a fit to the RPA's screening (on r2SCAN's bands) predicts that karrooite (MgTi2O5) (Cmcm) has a screening parameter μ of 1.39 Å⁻¹.